DFT results

Task: estimate the mBEEF result for the Cd-La-Pt-Al compound CdLaPt₂Al₂ (space group P3̄m1).
Answer: volume of the conventional unit cell (6 atoms) 117.7 Å³

Q: What does DFT (PBE) give for the calcium aluminum zirconium oxide CaAl₂ZrO₆ (space group R32)?
A: The unit cell volume (hexagonal axes, Z = 3) is 304.4 Å³ and the volume per atom is 10.15 Å³.

Task: estimate the r²SCAN+U result for the silver manganese oxide AgMnO₂ (space group I4̄2d).
Answer: cell volume 200.2 Å³ and number of atoms in the cell 16

Q: What does DFT (PBE) give for NaLaHf2S6 (space group Amm2)?
A: The volume of the unit cell is 494.4 Å³, the number of formula units Z is 2 and the volume per atom is 24.72 Å³.

Q: What does DFT (r2SCAN) give for the Co-Ni-Pt compound Co₃Ni₆Pt (space group P2₁/m)?
A: The unit cell volume is 223.6 Å³, the number of atoms in the cell is 20 and the volume per atom is 11.18 Å³.

Task: estimate the r²SCAN+rVV10 result for calcium gallate (space group Pmmn).
Answer: volume of the conventional unit cell 325.9 Å³ and number of formula units Z 4

Q: What does HISS+SOC give for CuHg2GaTeS3 (space group P1)?
A: The unit cell volume is 189.5 Å³, the number of formula units Z is 1 and the volume per atom is 23.68 Å³.

Q: What does DFT (PBEsol) give for the rhodium gallium silicide Rh₂GaSi₂ (space group C2/m)?
A: The volume of the conventional unit cell is 144.8 Å³, the number of atoms in the cell is 10 and the volume per atom is 14.48 Å³.

Task: estimate the PET-OMat-S (machine-learned potential) result for Al₅P₂As₃ (space group R3m).
Answer: unit cell volume (hexagonal axes) 673.2 Å³, number of formula units Z 3 and volume per atom 22.44 Å³

Q: What does rev-vdW-DF2 give for the Hf-Au-Al compound HfAuAl (space group P6̄m2)?
A: The conventional cell volume (Z = 1) is 54.07 Å³.

Task: estimate the MACE-MPA-0 (machine-learned potential) result for the tantalum chromium carbide Ta₄CrC₄ (space group I4/m).
Answer: conventional cell volume (Z = 2) 209.9 Å³ and volume per atom 11.66 Å³

Q: What does DFT (r2SCAN) give for Y3AuIn5 (space group P-62m)?
A: The unit-cell volume is 221.0 Å³ and the number of formula units Z is 1.

Q: What does DFT (PBEsol) give for Ga5N2As3 (space group C2)?
A: The conventional cell volume is 345.4 Å³ and the number of formula units Z is 2.

Q: What does DFT (r2SCAN) give for the Re-Pt-Ni compound Re₃Pt₁₂Ni (space group P4/mmm)?
A: The unit cell volume (Z = 1) is 239.6 Å³.

Q: What does r²SCAN+D4 give for epsilon-indium sulfide?
A: The unit cell volume (hexagonal axes, 30 atoms) is 662.5 Å³.

Q: What does r²SCAN+rVV10 give for C2H3N (space group Cmc21)?
A: The cell volume (24 atoms) is 225.1 Å³.

Q: What does Stillinger-Weber (force field) give for Hg₄SSe₂Te (space group P4̄m2)?
A: The volume of the unit cell (8 atoms) is 228.9 Å³.

Q: What does DFT (PBEsol) give for the yttrium hafnium zirconium carbide Y₄HfZrC₆ (space group C2/m)?
A: The conventional cell volume is 350.4 Å³, the number of formula units Z is 2 and the volume per atom is 14.60 Å³.

Task: estimate the DFT (PBEsol) result for B1 tin carbide.
Answer: volume of the conventional unit cell 106.1 Å³ and number of atoms in the cell 8

Task: estimate the DFT (PBEsol) result for the Li-Sc-Co-Ga compound LiScCo₂Ga₂ (space group Cmc2₁).
Answer: cell volume (Z = 4) 334.1 Å³

Task: estimate the DFT (PBE) result for the gold palladium tin antimonide Au₂PdSn₂Sb (space group P4̄m2).
Answer: unit cell volume 143.6 Å³, number of formula units Z 1 and volume per atom 23.93 Å³

Task: estimate the BLYP result for hcp Cd (space group P63/mmc).
Answer: unit cell volume 49.79 Å³ and number of atoms in the cell 2

Q: What does hybrid DFT (HSE06) give for zinc-blende CdS (space group F-43m)?
A: The unit-cell volume is 203.9 Å³, the number of formula units Z is 4 and the volume per atom is 25.49 Å³.

Task: estimate the DFT (PBEsol) result for the barium lead hafnium oxide BaPb₅HfO₈ (space group Immm).
Answer: unit cell volume 542.7 Å³ and number of formula units Z 2